DFT results

When ZrS2 (P-3m1) is calculated with PBEsol, with the gap widened to HSE06's, the electronic permittivity with the gap widened to HSE06's is 8.8 and the static permittivity with the gap widened to HSE06's is 38.2.